Compound; Symmetry; Case; Theory; γ [mJ/(mol K²)]
RhCo3Pt2; P-3m1; (10-10) surface, 4.6 Å film; PBEsol+DMFT; 167.94
Rh2Ta; Pnma; -; PBEsol+DMFT; 3.093
Ni4Cu3; I4/mmm; -0.75% biaxial strain in the (001) plane; PBEsol+DMFT; 61.593
NiO2; I41/amd; -; PBEsol+DMFT; 1.350
Nb3Ta4; P6/mmm; -; PBEsol+DMFT; 18.165
CGaMo2 MAX phase; P63/mmc; -0.75% uniaxial deformation along [11-20]; PBEsol+DMFT; 6.156
PdSb2Zn; P-3m1; -; PBEsol+DMFT; 3.472
B2Co9Ge4; I-42m; -; PBEsol+DMFT; 57.73
Fe4Ga5Ir; P4/mmm; -; PBEsol+DMFT; 51.88
PtV7; Im-3m; -; PBEsol+DMFT; 18.328
AgCNi3; Pm-3m; -; PBEsol+DMFT; 30.690
Mn2P2Sr; P-3m1; lattice parameters set to CaMn2P2 values; PBEsol+DMFT; 57.75
AgNiTe; P4/nmm; -; PBEsol+DMFT; 5.334
Mn6SnZn; P-6m2; lattice parameters set to Mn6ZnGe values; PBEsol+DMFT; 141.60
Fe3Ga4In4Ru; Imm2; -; PBEsol+DMFT; 69.35
As2LaNi; P4/nmm; (001) biaxial strain, ε = +1%; PBEsol+DMFT; 7.688